Simulation summary

Ba4PI5 [C2/m] was studied in hybrid DFT (HSE06), where its unit cell volume (20 atoms) equals 980.8 Å³.
SnBeK2Te4 [I-42m] was studied in r2SCAN+rVV10, where its volume of the unit cell (16 atoms) equals 505.9 Å³ and its volume per atom equals 31.62 Å³.
Within rev-vdW-DF2, HfTe4 [P4/nmm] is found to have a volume of the conventional unit cell of 287.7 Å³ and a number of atoms in the cell of 10.
Within r2SCAN+rVV10, Ba2Ni2Ga [R-3m] is found to have a volume of the unit cell (hexagonal axes, Z = 3) of 423.2 Å³.
Co4V3TaGe4 [P-1] was studied in DFT-PBEsol, where its volume of the conventional unit cell equals 306.2 Å³, its number of formula units Z equals 2 and its volume per atom equals 12.76 Å³.
Within r2SCAN+rVV10, HgCs2SbBr6 [Fm-3m] is found to have a unit cell volume (Z = 4) of 1466 Å³ and a volume per atom of 36.64 Å³.
Within r2SCAN+rVV10, ThYb [P4/mmm] is found to have a volume of the unit cell of 61.40 Å³ and a number of formula units Z of 1.
TiScRbO4 [I4mm] was studied in DFT-PBEsol, where its unit cell volume (Z = 2) equals 208.4 Å³.
NbTa6 [C2/m] was studied in DFT (r2SCAN), where its conventional cell volume equals 252.6 Å³ and its number of atoms in the cell equals 14.
Ba3MnFe2O8 [P-3m1] was studied in r2SCAN+U, where its unit cell volume equals 207.6 Å³ and its number of atoms in the cell equals 14.
Within DFT (r2SCAN), Mn3Mg2S2Te3 [R3m] is found to have a unit cell volume (hexagonal axes, 30 atoms) of 849.7 Å³.
Al9Cu6Mn2Ce2 [R-3m] was studied in DFT (r2SCAN), where its conventional cell volume (hexagonal axes, 57 atoms) equals 892.1 Å³.
Ta4HfC4P [I4/mmm] was studied in DFT (r2SCAN), where its cell volume (Z = 2) equals 248.8 Å³.
orthorhombic SnSrO3 [Pnma] was studied in r2SCAN+rVV10, where its unit cell volume (Z = 4) equals 262.8 Å³.
Hg5Se3Te2 [Imm2] was studied in PET-OMAD-S+D3(BJ) (machine-learned potential), where its unit-cell volume (20 atoms) equals 598.0 Å³ and its volume per atom equals 29.90 Å³.
Within DFT (r2SCAN), Cu2SrGeSe4 [I-42m] is found to have a conventional cell volume (16 atoms) of 377.6 Å³ and a volume per atom of 23.60 Å³.
Na8As2Se [C2/m] was studied in r2SCAN+rVV10, where its conventional cell volume (22 atoms) equals 531.3 Å³.
Within DFT (r2SCAN), PdMgLi [Cmmm] is found to have a unit cell volume of 190.1 Å³, a number of atoms in the cell of 12 and a volume per atom of 15.84 Å³.
AgCs [Fm-3m] was studied in DFT (r2SCAN), where its cell volume equals 439.1 Å³, its number of atoms in the cell equals 8 and its volume per atom equals 54.89 Å³.
Within DFT (r2SCAN), Al3Au2NiZrSc2 [Amm2] is found to have a volume of the unit cell of 315.3 Å³ and a number of atoms in the cell of 18.
VF3 [I4132] was studied in r2SCAN+U, where its cell volume (32 atoms) equals 626.6 Å³.
Within HISS, Hg2BeTe3 [Cmc2_1] is found to have a unit cell volume (Z = 4) of 713.8 Å³.
Within r2SCAN+SOC, CuPdRhZr [Pmmm] is found to have a unit cell volume of 60.22 Å³ and a number of formula units Z of 1.
Au2Pd2Co [I4/mmm] was studied in DFT (r2SCAN), where its unit cell volume (Z = 2) equals 153.5 Å³ and its volume per atom equals 15.35 Å³.
BiPtNa2 [F-43m] was studied in DFT (r2SCAN), where its cell volume (16 atoms) equals 331.7 Å³.
C15 V2Ta [Fd-3m] was studied in DFT (r2SCAN), where its unit cell volume (24 atoms) equals 358.0 Å³ and its volume per atom equals 14.92 Å³.
Within DFT-PBE, Fe3Mn [Cmmm] is found to have a unit cell volume of 90.06 Å³ and a number of formula units Z of 2.
Within hybrid DFT (HSE06), In2Ti2N [R-3m] is found to have a cell volume (hexagonal axes) of 244.6 Å³ and a number of formula units Z of 3.
Within DFT (r2SCAN), Pr7Pt3 [P63mc] is found to have a conventional cell volume of 595.2 Å³ and a number of formula units Z of 2.
BaTiTa2O8 [C2/m] was studied in SevenNet-l3i5+D3(BJ) (machine-learned potential), where its unit-cell volume (Z = 2) equals 400.3 Å³.
Rb3CsSe6 [Cm] was studied in DFT-PBEsol, where its unit cell volume equals 662.9 Å³ and its number of atoms in the cell equals 20.
Within DFT (r2SCAN), GaB4As3Sb2 [R3m] is found to have a unit cell volume (hexagonal axes, Z = 3) of 540.3 Å³.